Task: estimate the PBEsol+DMFT result for VIr3 (P63/mmc).
Answer: electronic heat capacity coefficient γ 3.860 mJ/(mol K²)